Simulation summary

crystal; space group; case; method; remark; result
K2Li2TiSe4; I-42m; -; r2SCAN+rVV10; -; me* 2.40 mₑ
Sc2Zr2FeRuCo2; I4mm; biaxially strained by +2.4% in the (001) plane, cell otherwise fixed; DFT-PBEsol; -; lowest zone-center optical phonon frequency (negative if imaginary) 104.0 cm^-1
Y40O60 glass; -; B at an interstitial site; DFT-HSE06; "this method missed its lab check; a learned potential made the glass"; SD of vertical charge transition level from E_VBM across defect sites (q: +1 → +2) 0.27 eV
Ba5Pt2O9; P321; Ba-site vacancy, Wyck. 1a, frac. coords. 0 0 0, most defect-favoring growth limit; r2SCAN with HSE06 band edges; further charges may be stable; energy of defect formation with the Fermi level at the gap centre -0.49 eV
La2ScRh4As3; P-4m2; -; DFT-r2SCAN; -; ρ × λ (worst axis) 42.4 ×10⁻¹⁶ Ω m²
Pd6HfGe4; P-6m2; on the lattice of Ni6HfGe4; DFT-HSE06; -; electronic DOS in a window of about ±0.4 eV centered on the Fermi energy 0.267 states/eV per atom
CuInAl4Se8; C2; -; DFT-r2SCAN; -; "electron DOS effective mass 0.24 mₑ; electron effective density of states (Nc) at room temperature 3e+18 cm⁻³; energy separation between the two lowest conduction bands 1.11 eV; hole eff. mass 4.9 mₑ; hole density-of-states effective mass 10 mₑ; valence-band effective DOS at room temperature 8e+20 cm⁻³"
UZr2S6; P-31m; -; r2SCAN+rVV10; -; largest sphere-integrated spin magnetic moment 1.79 Bohr magnetons
Mg2MnSe3; Imm2; -; r2SCAN+rVV10 and HSE06; -; "single-crystal elastic constant C44 23.4 GPa; single-crystal elastic constant C55 23.6 GPa; single-crystal elastic constant C66 9.1 GPa"
double perovskite barium zinc tungstate; -; -; DFT-HSE06; -; calculated band-gap energy 4.51 eV
Hf2SnS4Se2; P3m1; -; r2SCAN+rVV10; -; me* 0.48 mₑ
Y6NS5; C2/m; -; DFT-r2SCAN; -; "ε2^inter(0.5 eV) 58; ε2^inter(0.75 eV) 38; ε2^inter(1 eV) 24; ε2^inter(1.25 eV) 12; ε2^inter(1.5 eV) 6.2; ε2^inter(2 eV) 2.9"
Sc5Mg4; I4/mmm; -; DFT-r2SCAN; -; largest sphere-integrated spin magnetic moment 0.61 Bohr magnetons
YGe; Pnma; -; DFT-r2SCAN; -; "F_vib(50 K) 27 meV/atom; F_vib(100 K) 24 meV/atom; F_vib(200 K) 4 meV/atom; F_vib(298 K) -27 meV/atom; F_vib(600 K) -166 meV/atom; F_vib(1000 K) -410 meV/atom"
Tl2V3O7; C2/m; -; r2SCAN+U; -; formation energy -2.10 eV atom⁻¹
K3Mg2US6; C2/m; -; DFT-r2SCAN; -; net spin moment 0.08 μB per atom
ScMnCoP2; I-4m2; -; DFT-r2SCAN; -; "CIE L* 71; CIE a* 0.00; b* (CIELAB color) 1; metric chroma C*ab 1"
alpha-Co3Sn2; -; (001) surface plane, Sn termination above 3 Co; DFT-r2SCAN; -; γ_surf 1.14 J/m²
ZrSe2S; P2_1/m; conduction-band electrons; HSE06 with spin–orbit coupling; -; "max. power factor/τ (T = 300 K) 19 ×10¹⁰ W/(m K² s); max. power factor/τ (T = 600 K) 66 ×10¹⁰ W/(m K² s); max. power factor/τ (T = 900 K) 120 ×10¹⁰ W/(m K² s)"
Pt3BiSbSe2; C2/m; -; DFT-r2SCAN; -; "mean Bader charge on platinum atoms -0.38 e; mean Bader charge on bismuth atoms 0.76 e; mean Bader charge on antimony atoms 0.81 e; mean Bader charge on selenium atoms -0.22 e"
sulvanite Cu3VS4; P-43m; holes; r2SCAN with spin–orbit coupling; The undoped crystal's own electrons and holes change the coefficient by 10 μV/K or more up to 10¹⁸ per cm³ at 900 K, and the second set's often at heavier doping and lower temperature too. Those values hang on the gap, and on giving electrons and holes the same relaxation time. r2SCAN usually makes a gap too narrow. HSE06 gives these bands a gap of 2.01 eV; "Seebeck coefficient at 600 K and a carrier concentration of 1e+18 cm⁻³ 690 uV/K; Seebeck coefficient at 600 K and a carrier concentration of 1e+19 cm⁻³ 493 uV/K; Seebeck coefficient at 600 K and a carrier concentration of 1e+20 cm⁻³ 299 uV/K; Seebeck coefficient at 600 K and a carrier concentration of 1e+21 cm⁻³ 128 uV/K"
Mg2Mo3O8; P6_3mc; temperature: 300; Boltzmann equation in PET-MAD, on a structure that the potential relaxed and DFT didn't; -; "mean LTC at room temperature (phonon Boltzmann equation, machine-learned force field) 16.59 W/(m·K); MLIP-BTE lattice thermal conductivity κL in the best-conducting direction at room temperature 19.99 W/(m·K); κL along the lowest-κ direction at room temperature (MLIP, BTE) 9.80 W/(m·K); max/min LTC anisotropy at room temperature (MLIP-BTE) 2.04; average isotopically pure lattice thermal conductivity at room temperature (BTE, machine-learning potential) 17.37 W/(m·K); mean frequency-normalised phonon linewidth at room temperature from MLIP-based Boltzmann transport 1.00 %"
Sr2CuRhO5; Cmc21; -; DFT-HSE06; -; "largest unsigned sphere-projected magnetic moment among copper sites 0.64 Bohr magnetons; largest unsigned sphere-projected magnetic moment among rhodium sites 0.54 Bohr magnetons; largest unsigned sphere-projected magnetic moment among oxygen sites 0.14 Bohr magnetons"
CaBiTaO5; Pbca; -; DFT-r2SCAN; -; "effective mass of electrons along the crystallographic c axis 0.62 mₑ; a-axis electron effective mass 0.72 mₑ; electron mass parallel to the b-axis 1.1 mₑ"
C12H10Li2N4O10; P21/m; -; r2SCAN+rVV10; -; "K/G 2.15; speed of sound (longitudinal) 5.17 km s⁻¹; transverse acoustic velocity 2.77 km s⁻¹; average sound velocity 3.09 km s⁻¹; θ_Debye 443 K; κ_min 1.4 W/(m·K)"
MgCdB4; Fmmm; -; DFT-r2SCAN; -; "power reflection coefficient at 589 nm 64.63 %; refractive index at 589 nm 1.207; optical extinction coefficient at a wavelength of 589 nm 2.963; refractive index at 193 nm 2.623; optical extinction coefficient at a wavelength of 193 nm 1.028"
Sc2FeRh; Fm-3m; double counting: fixed, bands: r2scan, kelvin: 600; r2SCAN+DMFT at 600 K with a fixed double counting; -; relative DMFT spectral weight of the magnetic ions at the poorer gap edge (taken as 0 for no gap or a gap set by a wide band) 0.00 %
BaCu2SnSe3S; P1; -; r2SCAN+rVV10; -; bulk modulus B0 38 GPa
Hf3NiCu2Al3; P-62m; -; DFT-r2SCAN; -; "Vzz at the Hf nucleus -18.2 ×10²¹ V/m²; electric field gradient asymmetry η at the hafnium nucleus 0.46; size of the Hf NMR quadrupolar coupling CQ 1482 MHz; max. NQR freq. (Hf) 311 MHz; Vzz at the Ni nucleus -3.36 ×10²¹ V/m²; electric field gradient asymmetry η at the nickel nucleus 0.00"
W2SeTe3; P2/m; two-dimensional (2D) nanosheet, 2-layer; r2SCAN+rVV10; -; hole effective mass (harmonic mean over directions) 2.122 mₑ
α-SnO; P4/nmm; neutral O vacancy; r2SCAN+rVV10; -; vacancy-induced change in total magnetic moment 0.00 Bohr magnetons
L10 VIr; P4/mmm; -; DFT-PBEsol; -; lowest zone-center optical phonon frequency (negative if imaginary) 177.9 cm^-1